Simulation summary

* Pt$_2$RhCu$_3$ (P4/mmm, tetragonal): PBEsol+DMFT linear specific heat coefficient γ 26.940 mJ/(mol K²)